Simulation summary

GeBr2 (Pnnm) was studied in r2SCAN, averaged at 300 K, where its ⟨mh*⟩ equals 0.57 m0.
HgCd2F6 (I4/mmm) was studied in r2SCAN+rVV10, averaged at 300 K, where its ⟨mh*⟩ equals 15.51 m0.
orthorhombic NaTiON (Pbcm) was studied in r2SCAN, averaged at 300 K, where its ⟨mh*⟩ equals 0.21 m0.
orthorhombic Ag2GeS3 (Cmc2_1) was studied in a calculation of effective masses (r2SCAN on HSE06's structure, without spin-orbit coupling), where its ⟨mh*⟩ equals 1.15 m0, its DOS effective mass of electrons mde equals 0.19 m0, its m*e along the lightest axis equals 0.16 m0, its heaviest principal electron mass equals 0.24 m0, its energy separation to the next conduction band at the CBM equals 1.14 eV and its m*_DOS,h equals 1.85 m0.
Cs2AsP2 (Fmmm) was studied in r2SCAN, averaged at 300 K, where its ⟨mh*⟩ equals 0.927 m0.
Within r2SCAN+rVV10, averaged at 300 K, orthorhombic K2NiPt2Te4 (Fmmm) is found to have a ⟨mh*⟩ of 0.63 m0.
Within r2SCAN, averaged at 300 K, orthorhombic CrAsO4 (Cmmm) is found to have a ⟨mh*⟩ of 2.75 m0.
Within r2SCAN+D4, averaged at 300 K, monoclinic YTeBr (P2_1/m) is found to have a ⟨mh*⟩ of 0.86 m0.
Within a calculation of effective masses (r2SCAN on HSE06's structure, without spin-orbit coupling), CaIrO3-type Al2O3 (Cmcm) is found to have a ⟨mh*⟩ of 1.19 m0, a DOS effective mass of electrons mde of 0.38 m0, a m*e along the lightest axis of 0.34 m0, a heaviest principal electron mass of 0.42 m0, an energy separation to the next conduction band at the CBM of 2.17 eV and a m*_DOS,h of 2.49 m0.
Within a calculation of effective masses (r2SCAN on HSE06's structure, without spin-orbit coupling), monoclinic Li8SiO6 (Cm) is found to have a ⟨mh*⟩ of 6.91 m0, a DOS effective mass of electrons mde of 0.64 m0, a m*e along the lightest axis of 0.55 m0, a heaviest principal electron mass of 0.73 m0, an energy separation to the next conduction band at the CBM of 2.50 eV and a m*_DOS,h of 12.96 m0.
Within r2SCAN+D4, averaged at 300 K, rhombohedral TiNBr (R-3m) is found to have a ⟨mh*⟩ of 1.17 m0.
Tl5Se2I (I4/mcm) was studied in r2SCAN+rVV10, averaged at 300 K, where its ⟨mh*⟩ equals 0.36 m0.
orthorhombic ScSeBr (Pmmn) was studied in r2SCAN+D4, averaged at 300 K, where its ⟨mh*⟩ equals 0.60 m0.
monoclinic SrCa(TeO3)2 (P2_1/c) was studied in r2SCAN, averaged at 300 K, where its ⟨mh*⟩ equals 1.69 m0.
BiRhS (Pca21) was studied in r2SCAN+D4, averaged at 300 K, where its ⟨mh*⟩ equals 0.515 m0.
Within r2SCAN, averaged at 300 K, orthorhombic PbAl2O4 (Ama2) is found to have a ⟨mh*⟩ of 2.46 m0.
tetragonal KMn2AsS (I4mm) was studied in r2SCAN, averaged at 300 K, where its ⟨mh*⟩ equals 0.48 m0.
Within r2SCAN+rVV10, averaged at 300 K, hexagonal AlS (P6_3/mmc) is found to have a ⟨mh*⟩ of 0.76 m0.
monoclinic PbZr(AsO4)2 (C2/m) was studied in r2SCAN, averaged at 300 K, where its ⟨mh*⟩ equals 1.75 m0.
CuAuCl2 (C2/c) was studied in r2SCAN, averaged at 300 K, where its ⟨mh*⟩ equals 1.12 m0.
tetragonal LiMnP (P4/nmm) was studied in r2SCAN+rVV10, averaged at 300 K, where its ⟨mh*⟩ equals 1.01 m0.
Within r2SCAN, averaged at 300 K, LiBeSb (P63mc) is found to have a ⟨mh*⟩ of 0.24 m0.
Within a calculation of effective masses (r2SCAN on HSE06's structure, without spin-orbit coupling), defect chalcopyrite HgIn2Se4 is found to have a ⟨mh*⟩ of 0.79 m0, a DOS effective mass of electrons mde of 0.13 m0, a m*e along the lightest axis of 0.13 m0, a heaviest principal electron mass of 0.16 m0, an energy separation to the next conduction band at the CBM of 2.07 eV and a m*_DOS,h of 1.71 m0.
trigonal Tl4V2O7 (P-3m1) was studied in r2SCAN+rVV10, averaged at 300 K, where its ⟨mh*⟩ equals 0.67 m0.
monazite-type LaAsO4 (P21/c) was studied in r2SCAN+rVV10, averaged at 300 K, where its ⟨mh*⟩ equals 3.55 m0.
tetragonal Li4AgCl5 (I4/mmm) was studied in r2SCAN+rVV10, averaged at 300 K, where its ⟨mh*⟩ equals 0.59 m0.
rhombohedral Li6Ca2MgO6 (R-3) was studied in r2SCAN, averaged at 300 K, where its ⟨mh*⟩ equals 2.01 m0.
Within r2SCAN+D4, averaged at 300 K, trigonal GaGe2Te (P-3m1) is found to have a ⟨mh*⟩ of 0.23 m0.
cubic K2RhInH6 (Fm-3m) was studied in r2SCAN, averaged at 300 K, where its ⟨mh*⟩ equals 0.08 m0.
monoclinic CuTe2Cl (P2_1/c) was studied in r2SCAN+rVV10, averaged at 300 K, where its ⟨mh*⟩ equals 1.35 m0.
Cs2CdO2 (I4/mmm) was studied in r2SCAN+rVV10, averaged at 300 K, where its ⟨mh*⟩ equals 1.99 m0.
galena (PbS) (Fm-3m) was studied in r2SCAN, averaged at 300 K, where its ⟨mh*⟩ equals 0.17 m0. In experiments on it, the hole mass is 0.1 m_e (halite, density-of-states).